* CaMn<sub>2</sub>NAs in Cmcm: mBEEF (remark: not the ground state) magnetic moment 3.68 μB per formula unit
* YSBr in Pnma: r²SCAN magnetic moment 0.00 μB per formula unit